Simulation summary

When Ti$_{3}$Zn$_{2}$Ga in Cmmm is calculated with r2SCAN, the volume of the conventional unit cell (12 atoms) is 183.2 Å³.

When Pb$_{3}$SnSe$_{2}$S$_{2}$ in C2/m is calculated with r²SCAN+rVV10, the unit cell volume (16 atoms) is 432.3 Å³ and the volume per atom is 27.02 Å³.

When LiSr$_{2}$NSe in P4/mmm is calculated with r2SCAN, the conventional cell volume is 108.8 Å³ and the number of atoms in the cell is 5.

We ran AM05 on B2 NiMn in Pm-3m and found that its unit cell volume is 23.58 Å³ and its number of atoms in the cell is 2.

We ran MACE-MPA-0 (machine-learned potential) on InScPt2Ga2 in P-3m1 and found that its cell volume (Z = 1) is 106.3 Å³ and its volume per atom is 17.72 Å³.

When hexagonal RbMo₃S₃ in P6₃/m, #176 is calculated with PBEsol, the cell volume (14 atoms) is 306.5 Å³ and the volume per atom is 21.89 Å³.

We ran r2SCAN on LiHf$_{2}$N in P6$_{3}$/mmc and found that its unit cell volume is 137.7 Å³ and its number of atoms in the cell is 8.

When C$_{6}$H$_{8}$N$_{2}$Se$_{2}$ in P2$_{1}$/c is calculated with PBEsol+D3, the unit cell volume (Z = 2) is 379.3 Å³ and the volume per atom is 10.54 Å³.

We ran SevenNet-l3i5 (machine-learned potential) on lanthanum lutetium oxide in P3m1 and found that its volume of the unit cell is 73.70 Å³ and its number of atoms in the cell is 5.

When BaPbMgN$_{6}$Ge$_{6}$O$_{6}$ in R3 is calculated with PBEsol, the unit cell volume (hexagonal axes) is 949.4 Å³, the number of formula units Z is 3 and the volume per atom is 15.07 Å³.

We ran r²SCAN+rVV10 on K2Y3Cu4Sn4 in R-3m and found that its unit cell volume (hexagonal axes) is 1056 Å³, its number of formula units Z is 3 and its volume per atom is 27.08 Å³.

When Hf$_{2}$Zr$_{4}$CoIn$_{2}$ in Amm2 is calculated with PET-OMat-S (machine-learned potential), the unit cell volume is 383.7 Å³ and the number of formula units Z is 2.

We ran PBEsol on Au5Sn in P2/m and found that its unit cell volume (6 atoms) is 107.5 Å³ and its volume per atom is 17.91 Å³.

When LaPb$_{3}$ in Pm$\bar{3}$m is calculated with optB88-vdW, the unit cell volume is 127.8 Å³ and the number of atoms in the cell is 4.

When NbTaSi$_{2}$C$_{4}$ in P3m1 is calculated with PBEsol, the conventional cell volume is 97.41 Å³ and the number of formula units Z is 1.

We ran r²SCAN+U+rVV10 on MnFe2O2F4 in Pnnm and found that its volume of the conventional unit cell is 207.0 Å³, its number of formula units Z is 2 and its volume per atom is 11.50 Å³.

We ran r2SCAN on Ca$_{3}$Si$_{2}$P$_{2}$N$_{8}$ in P$\bar{4}$ and found that its conventional cell volume (Z = 1) is 183.8 Å³.

When Ga$_{3}$Al$_{2}$Bi$_{3}$Sb$_{2}$ in C2 is calculated with PBEsol, the unit cell volume is 611.2 Å³ and the number of atoms in the cell is 20.

We ran SevenNet-0 (machine-learned potential) on Pb$_{2}$NbTiO$_{6}$ in P4/mmm and found that its unit-cell volume is 132.7 Å³ and its number of formula units Z is 1.

When Co4GeSi3 in R3 is calculated with SevenNet-0 (machine-learned potential), the volume of the conventional unit cell (hexagonal axes) is 270.0 Å³ and the number of atoms in the cell is 24.

When ZrHfSiGe in Pmm2 is calculated with r2SCAN, the volume of the conventional unit cell (8 atoms) is 147.7 Å³.

We ran LDA on HfPtZn in Cmcm and found that its conventional cell volume (12 atoms) is 195.2 Å³ and its volume per atom is 16.27 Å³.

We ran r2SCAN on Ga$_{4}$Al$_{2}$PSb$_{5}$ in R3 and found that its unit cell volume (hexagonal axes, Z = 3) is 989.0 Å³.

We ran r²SCAN+rVV10 on C12H8CuN6O7 in C2/c and found that its volume of the conventional unit cell is 1395 Å³ and its number of formula units Z is 4.